First-principles data

Within HSE06 + spin-orbit coupling, La$_2$SnS$_5$ (Pbam) is found to have a σ$_a$/τ (undoped, 300 K) of 1.3e-05 ×10¹⁸ per Ω m s, a σ$_a$/τ (undoped, 600 K) of 0.011 ×10¹⁸ per Ω m s, a σ$_a$/τ (undoped, 900 K) of 0.13 ×10¹⁸ per Ω m s, a conductivity-to-relaxation-time ratio (undoped, b direction, 300 K) of 1.3e-05 ×10¹⁸ per Ω m s, a conductivity-to-relaxation-time ratio (undoped, b direction, 600 K) of 0.012 ×10¹⁸ per Ω m s and a conductivity-to-relaxation-time ratio (undoped, b direction, 900 K) of 0.15 ×10¹⁸ per Ω m s.
Within HSE06 + spin-orbit coupling, ordered Hg$_{0.2}$Cd$_{0.8}$Te (R3m) is found to have a σ$_a$/τ (undoped, 600 K) of 0.0020 ×10¹⁸ per Ω m s and a σ$_a$/τ (undoped, 900 K) of 0.040 ×10¹⁸ per Ω m s.
AgTeSe$_3$ (C2/m) was studied in r2SCAN + spin-orbit coupling (remark: The undoped crystal's own electrons and holes change the coefficient by 10 μV/K or more up to 10²⁰ per cm³ at 300 K, up to 10²⁰ at 600 K and up to 10²¹ at 900 K, and the second set's often at heavier doping and lower temperature too. Those values, of which some even have their sign reversed, hang on the overlap, and on giving electrons and holes the same relaxation time. r2SCAN can close a real gap. HSE06 gives these bands a gap of 0.16 eV), where its electrical conductivity divided by relaxation time (undoped, third-best conducting axis, 300 K) equals 2.3 ×10¹⁸ per Ω m s, its electrical conductivity divided by relaxation time (undoped, third-best conducting axis, 600 K) equals 3.6 ×10¹⁸ per Ω m s and its electrical conductivity divided by relaxation time (undoped, third-best conducting axis, 900 K) equals 4.8 ×10¹⁸ per Ω m s.
Within r2SCAN + spin-orbit coupling, TaCl$_4$ (C2/m) (remark: The undoped crystal's own electrons and holes change the coefficient by 10 μV/K or more up to 10¹⁹ per cm³ at 900 K, and the second set's often at heavier doping and lower temperature too. Those values, of which some even have their sign reversed, hang on the gap, and on giving electrons and holes the same relaxation time. r2SCAN usually makes a gap too narrow. HSE06 gives these bands a gap of 2.09 eV; The holes are so heavy that they may hop rather than move in bands, which the calculation assumes) is found to have an intrinsic σ/τ at 900 K of 0.0023 ×10¹⁸ per Ω m s.
V$_2$Mo$_2$O$_{11}$ (R$\bar{3}$m) was studied in r2SCAN + spin-orbit coupling (remark: The undoped crystal's own electrons and holes change the coefficient by 10 μV/K or more up to 10¹⁸ per cm³ at 600 K and up to 10¹⁹ at 900 K, and the second set's often at heavier doping and lower temperature too. Those values, of which some even have their sign reversed, hang on the gap, and on giving electrons and holes the same relaxation time. r2SCAN usually makes a gap too narrow. HSE06 gives these bands a gap of 1.74 eV), where its intrinsic σ/τ at 600 K equals 0.0013 ×10¹⁸ per Ω m s and its intrinsic σ/τ at 900 K equals 0.052 ×10¹⁸ per Ω m s.
Within HSE06 + spin-orbit coupling, Hf$_3$N$_4$ (C2/m) is found to have an intrinsic σ/τ at 900 K of 0.00010 ×10¹⁸ per Ω m s.
BaCaTe2 (R-3m) was studied in r2SCAN + spin-orbit coupling, where its σ$_a$/τ (undoped, 900 K) equals 0.00046 ×10¹⁸ per Ω m s and its σ$_{cc}$/τ at zero doping and T = 900 K equals 0.00047 ×10¹⁸ per Ω m s.
KMgBi (P4/nmm) was studied in r2SCAN + spin-orbit coupling (remark: The undoped crystal's own electrons and holes change the coefficient by 10 μV/K or more up to 10¹⁸ per cm³ at 600 K and up to 10¹⁹ at 900 K, and the second set's often at heavier doping and lower temperature too. Those values, of which some even have their sign reversed, hang on the gap, and on giving electrons and holes the same relaxation time. r2SCAN usually makes a gap too narrow. HSE06 gives these bands a gap of 0.46 eV), where its intrinsic σ/τ at 600 K equals 0.032 ×10¹⁸ per Ω m s and its intrinsic σ/τ at 900 K equals 0.25 ×10¹⁸ per Ω m s.
Within HSE06 + spin-orbit coupling, Sc2Te3 (Fddd) is found to have a σ$_a$/τ (undoped, 300 K) of 0.014 ×10¹⁸ per Ω m s, a σ$_a$/τ (undoped, 600 K) of 0.48 ×10¹⁸ per Ω m s, a σ$_a$/τ (undoped, 900 K) of 1.9 ×10¹⁸ per Ω m s, a conductivity-to-relaxation-time ratio (undoped, b direction, 300 K) of 0.014 ×10¹⁸ per Ω m s, a conductivity-to-relaxation-time ratio (undoped, b direction, 600 K) of 0.47 ×10¹⁸ per Ω m s and a conductivity-to-relaxation-time ratio (undoped, b direction, 900 K) of 1.9 ×10¹⁸ per Ω m s.
ordered ZnTe$_{0.5}$S$_{0.5}$ (P$\bar{4}$m2) was studied in HSE06 + spin-orbit coupling, where its σ$_a$/τ (undoped, 900 K) equals 9.7e-05 ×10¹⁸ per Ω m s and its σ$_{cc}$/τ at zero doping and T = 900 K equals 9e-05 ×10¹⁸ per Ω m s.
SrZrN$_2$ (R$\bar{3}$m) was studied in HSE06 + spin-orbit coupling, where its σ$_a$/τ (undoped, 600 K) equals 0.00011 ×10¹⁸ per Ω m s, its σ$_a$/τ (undoped, 900 K) equals 0.0087 ×10¹⁸ per Ω m s, its σ$_{cc}$/τ at zero doping and T = 600 K equals 8.7e-05 ×10¹⁸ per Ω m s and its σ$_{cc}$/τ at zero doping and T = 900 K equals 0.0073 ×10¹⁸ per Ω m s.
Within r2SCAN + spin-orbit coupling, CaLa$_2$Te$_4$ (I$\bar{4}$2d) is found to have a σ$_a$/τ (undoped, 600 K) of 1.5e-05 ×10¹⁸ per Ω m s, a σ$_a$/τ (undoped, 900 K) of 0.0022 ×10¹⁸ per Ω m s, a σ$_{cc}$/τ at zero doping and T = 600 K of 1e-05 ×10¹⁸ per Ω m s and a σ$_{cc}$/τ at zero doping and T = 900 K of 0.0016 ×10¹⁸ per Ω m s.
In$_3$VO$_7$ (Cmcm) was studied in r2SCAN + spin-orbit coupling, where its intrinsic σ/τ at 900 K equals 0.00029 ×10¹⁸ per Ω m s.
LaAgZnAs$_2$ (P3m1) was studied in HSE06 + spin-orbit coupling, where its intrinsic σ/τ at 600 K equals 0.0055 ×10¹⁸ per Ω m s and its intrinsic σ/τ at 900 K equals 0.11 ×10¹⁸ per Ω m s.
Within r2SCAN + spin-orbit coupling, LaSeF (P$\bar{6}$m2) is found to have a σ$_a$/τ (undoped, 900 K) of 0.00021 ×10¹⁸ per Ω m s and a σ$_{cc}$/τ at zero doping and T = 900 K of 0.00024 ×10¹⁸ per Ω m s.
Cu$_2$HgSnS$_4$ (Pmn2$_1$) was studied in r2SCAN + spin-orbit coupling (remark: The undoped crystal's own electrons and holes change the coefficient by 10 μV/K or more up to 10¹⁹ per cm³ at 300 K, up to 10²⁰ at 600 K and up to 10²⁰ at 900 K, and the second set's often at heavier doping and lower temperature too. Those values, of which some even have their sign reversed, hang on the gap, and on giving electrons and holes the same relaxation time. r2SCAN usually makes a gap too narrow. HSE06 gives these bands a gap of 0.74 eV), where its intrinsic σ/τ at room temperature equals 0.49 ×10¹⁸ per Ω m s, its intrinsic σ/τ at 600 K equals 1.6 ×10¹⁸ per Ω m s and its intrinsic σ/τ at 900 K equals 3.1 ×10¹⁸ per Ω m s.
chalcopyrite ZnGeSb$_2$ was studied in r2SCAN + spin-orbit coupling (remark: The undoped crystal's own electrons and holes change the coefficient by 10 μV/K or more up to 10¹⁸ per cm³ at 300 K, up to 10¹⁹ at 600 K and up to 10²⁰ at 900 K, and the second set's often at heavier doping and lower temperature too. Those values, of which some even have their sign reversed, hang on the gap, and on giving electrons and holes the same relaxation time. r2SCAN usually makes a gap too narrow. HSE06 gives these bands a gap of 0.47 eV), where its intrinsic σ/τ at room temperature equals 0.14 ×10¹⁸ per Ω m s, its intrinsic σ/τ at 600 K equals 1.2 ×10¹⁸ per Ω m s and its intrinsic σ/τ at 900 K equals 3.6 ×10¹⁸ per Ω m s.
RhSbP (P21/c) was studied in HSE06 + spin-orbit coupling, where its intrinsic σ/τ at 600 K equals 0.0097 ×10¹⁸ per Ω m s and its intrinsic σ/τ at 900 K equals 0.21 ×10¹⁸ per Ω m s.
Within r2SCAN + spin-orbit coupling, AgMg2InTe4 (I-42m) is found to have a σ$_a$/τ (undoped, 900 K) of 0.00062 ×10¹⁸ per Ω m s and a σ$_{cc}$/τ at zero doping and T = 900 K of 0.00049 ×10¹⁸ per Ω m s.
Within r2SCAN + spin-orbit coupling, CaBiO$_3$ (P2$_1$/c) (remark: The undoped crystal's own electrons and holes change the coefficient by 10 μV/K or more up to 10¹⁹ per cm³ at 900 K, and the second set's often at heavier doping and lower temperature too. Those values hang on the gap, and on giving electrons and holes the same relaxation time. r2SCAN usually makes a gap too narrow. HSE06 gives these bands a gap of 1.44 eV) is found to have a σ/τ in the direction of maximum conductivity at zero doping and T = 600 K of 0.0016 ×10¹⁸ per Ω m s, a σ/τ in the direction of maximum conductivity at zero doping and T = 900 K of 0.056 ×10¹⁸ per Ω m s, an undoped σ/τ along the second-best conducting axis at 600 K of 0.0014 ×10¹⁸ per Ω m s, an undoped σ/τ along the second-best conducting axis at 900 K of 0.048 ×10¹⁸ per Ω m s, an electrical conductivity divided by relaxation time (undoped, third-best conducting axis, 600 K) of 0.00041 ×10¹⁸ per Ω m s and an electrical conductivity divided by relaxation time (undoped, third-best conducting axis, 900 K) of 0.014 ×10¹⁸ per Ω m s.
BaSmCuS3 (Cmcm) was studied in r2SCAN + spin-orbit coupling, where its intrinsic σ/τ at 900 K equals 0.0014 ×10¹⁸ per Ω m s.
Within HSE06 + spin-orbit coupling, Ba$_5$Cd$_2$Sb$_4$O$_2$ (C2/m) is found to have an electrical conductivity divided by relaxation time (undoped, third-best conducting axis, 300 K) of 0.00043 ×10¹⁸ per Ω m s, an electrical conductivity divided by relaxation time (undoped, third-best conducting axis, 600 K) of 0.042 ×10¹⁸ per Ω m s and an electrical conductivity divided by relaxation time (undoped, third-best conducting axis, 900 K) of 0.20 ×10¹⁸ per Ω m s.
Within r2SCAN + spin-orbit coupling, Mg$_3$Zr$_2$TiN$_6$ (C2/m) (remark: The undoped crystal's own electrons and holes change the coefficient by 10 μV/K or more up to 10¹⁸ per cm³ at 900 K, and the second set's often at heavier doping and lower temperature too. Those values hang on the gap, and on giving electrons and holes the same relaxation time. r2SCAN usually makes a gap too narrow. HSE06 gives these bands a gap of 1.72 eV) is found to have an intrinsic σ/τ at 600 K of 0.00022 ×10¹⁸ per Ω m s and an intrinsic σ/τ at 900 K of 0.016 ×10¹⁸ per Ω m s.
BiIrSe (P213) was studied in HSE06 + spin-orbit coupling, where its intrinsic σ/τ at 600 K equals 0.00071 ×10¹⁸ per Ω m s and its intrinsic σ/τ at 900 K equals 0.034 ×10¹⁸ per Ω m s.
Within HSE06 + spin-orbit coupling, half-Heusler LuNiBi (F$\bar{4}$3m) is found to have an intrinsic σ/τ at room temperature of 0.66 ×10¹⁸ per Ω m s, an intrinsic σ/τ at 600 K of 3.5 ×10¹⁸ per Ω m s and an intrinsic σ/τ at 900 K of 7.8 ×10¹⁸ per Ω m s.
Within HSE06 + spin-orbit coupling, ZnAl$_2$B$_{28}$ (P1) is found to have an intrinsic σ/τ at 600 K of 4e-05 ×10¹⁸ per Ω m s and an intrinsic σ/τ at 900 K of 0.0039 ×10¹⁸ per Ω m s.
MgPTe3 (C2/m) was studied in HSE06 + spin-orbit coupling, where its σ/τ in the direction of maximum conductivity at zero doping and T = 900 K equals 0.0022 ×10¹⁸ per Ω m s, its undoped σ/τ along the second-best conducting axis at 900 K equals 0.0019 ×10¹⁸ per Ω m s and its electrical conductivity divided by relaxation time (undoped, third-best conducting axis, 900 K) equals 0.00054 ×10¹⁸ per Ω m s.
Zn3TeSe2 (Cc) was studied in r2SCAN + spin-orbit coupling, where its σ/τ in the direction of maximum conductivity at zero doping and T = 900 K equals 0.00020 ×10¹⁸ per Ω m s, its undoped σ/τ along the second-best conducting axis at 900 K equals 0.00019 ×10¹⁸ per Ω m s and its electrical conductivity divided by relaxation time (undoped, third-best conducting axis, 900 K) equals 0.00018 ×10¹⁸ per Ω m s.
Within DFT-HSE06, NdPt3B (P4mm) is found to have a σ$_a$/τ (undoped, 300 K) of 330 ×10¹⁸ per Ω m s, a σ$_a$/τ (undoped, 600 K) of 330 ×10¹⁸ per Ω m s, a σ$_a$/τ (undoped, 900 K) of 330 ×10¹⁸ per Ω m s, a σ$_{cc}$/τ at zero doping and T = 300 K of 380 ×10¹⁸ per Ω m s, a σ$_{cc}$/τ at zero doping and T = 600 K of 380 ×10¹⁸ per Ω m s and a σ$_{cc}$/τ at zero doping and T = 900 K of 380 ×10¹⁸ per Ω m s.
Ge (P43212) was studied in r2SCAN + spin-orbit coupling (remark: The undoped crystal's own electrons and holes change the coefficient by 10 μV/K or more up to 10¹⁸ per cm³ at 600 K and up to 10¹⁹ at 900 K, and the second set's often at heavier doping and lower temperature too. Those values hang on the gap, and on giving electrons and holes the same relaxation time. r2SCAN usually makes a gap too narrow. HSE06 gives these bands a gap of 0.93 eV), where its intrinsic σ/τ at 600 K equals 0.014 ×10¹⁸ per Ω m s and its intrinsic σ/τ at 900 K equals 0.25 ×10¹⁸ per Ω m s.
CdSnSbP (Cc) was studied in r2SCAN + spin-orbit coupling (remark: The undoped crystal's own electrons and holes change the coefficient by 10 μV/K or more up to 10¹⁸ per cm³ at 600 K and up to 10¹⁹ at 900 K, and the second set's often at heavier doping and lower temperature too. Those values, of which some even have their sign reversed, hang on the gap, and on giving electrons and holes the same relaxation time. r2SCAN usually makes a gap too narrow. HSE06 gives these bands a gap of 0.56 eV), where its electrical conductivity divided by relaxation time (undoped, third-best conducting axis, 300 K) equals 0.0042 ×10¹⁸ per Ω m s, its electrical conductivity divided by relaxation time (undoped, third-best conducting axis, 600 K) equals 0.14 ×10¹⁸ per Ω m s and its electrical conductivity divided by relaxation time (undoped, third-best conducting axis, 900 K) equals 0.56 ×10¹⁸ per Ω m s.
Within HSE06 + spin-orbit coupling, pyrite-type PdAs$_2$ is found to have an intrinsic σ/τ at room temperature of 64 ×10¹⁸ per Ω m s, an intrinsic σ/τ at 600 K of 71 ×10¹⁸ per Ω m s and an intrinsic σ/τ at 900 K of 83 ×10¹⁸ per Ω m s.